- ordered ZrGe0.5Si0.5Se [P-4m2], temperature: 1200: PET-MAD corrected by r2SCAN, by classical dynamics at 300 K coefficient of linear thermal expansion (CLTE) at 300 K from MD simulations using a DFT-corrected machine-learning potential 10.9 10⁻⁶/K